Simulation summary

Q: What does PET-OMat-S (machine-learned potential) give for Mg2Zn4SeTe5 in P3m1?
A: The volume of the conventional unit cell (12 atoms) is 361.7 Å³.

Q: What does r2SCAN give for Ra₄TiO₆ in C2/m?
A: The unit cell volume is 840.4 Å³ and the number of atoms in the cell is 44.

Task: estimate the PBEsol result for SrS₃ (strontium trisulfide) in P-42₁m.
Answer: volume of the unit cell (8 atoms) 170.2 Å³

Q: What does r2SCAN give for W₂₄Mo₃TcGeAs in P4mm?
A: The volume of the unit cell is 473.4 Å³ and the number of formula units Z is 1.

Task: estimate the LDA result for Al₂TeSe in R3m.
Answer: unit cell volume (hexagonal axes) 324.0 Å³ and number of formula units Z 3

Q: What does PBEsol+D3(BJ) give for ZnIn₂SiN₄ in I-42m?
A: The conventional cell volume is 198.9 Å³, the number of atoms in the cell is 16 and the volume per atom is 12.43 Å³.

Task: estimate the HSE06 result for NiGe₄ in P3₁21.
Answer: volume of the conventional unit cell 248.2 Å³, number of atoms in the cell 15 and volume per atom 16.55 Å³

Q: What does CHGNet 0.3.0 (machine-learned potential) give for Fe₃Sn in Fm-3m?
A: The cell volume V (Z = 4) is 218.9 Å³.